crystal, system, method, unit cell dimension a [Å], crystal density [g/cm³], average nearest-neighbor distance [Å], shortest Se nearest-neighbour distance [Å], longest Se bond length in the first coordination shell [Å], (V − V0)/V0 [%], observed
rocksalt CaSe, at 6 GPa, GGA-PBEsol, 5.681, 4.314, 2.840, 2.840, 2.840, -9.015, CaSe (Fm-3m): a = 5.91 Å (host lattice for dilute Eu2+ doping); CaSe (Fm-3m) at ambient pressure: density = 3.82 g/cm³